Computed values

r2SCAN+U predicts that cubic BaCu3Rh4O12 (Im-3) has a magnetic moment of 7.0 μB/formula unit.